r2SCAN with HSE06's shift run on amorphous Zr55Ta31Nb7Ti7 oxide (remark: a learned potential made the glass) finished: calculated band gap energy by the Tauc method = 4.501 eV, index of refraction at 633 nm = 2.173
r2SCAN with HSE06's shift run on amorphous (Nb2O5)0.481(TiO2)0.519 (remark: a learned potential made the glass) finished: calculated band gap energy by the Tauc method = 4.119 eV, index of refraction at 633 nm = 2.248
r2SCAN with HSE06's shift run on amorphous Si0.63Ba0.37O0.636N0.662 (remark: a learned potential made the glass) finished: calculated band gap energy by the Tauc method = 3.800 eV, index of refraction at 633 nm = 1.871
r2SCAN with HSE06's shift run on amorphous (HfO2)0.577(Ta2O5)0.227(WO3)0.196 (remark: a learned potential made the glass) finished: calculated band gap energy by the Tauc method = 4.254 eV, index of refraction at 633 nm = 2.047
r2SCAN with HSE06's shift run on amorphous Al47Si33Sr20 oxide (remark: a learned potential made the glass) finished: calculated band gap energy by the Tauc method = 6.037 eV, index of refraction at 633 nm = 1.596